Calculated properties

Compound	Symmetry	Theory	Magnitude of e²qQ/h at the Cl site [MHz]	Highest Cl NQR frequency [MHz]
K$_2$HI$_2$O$_6$Cl	Pca2$_1$	r2SCAN	11.4	5.71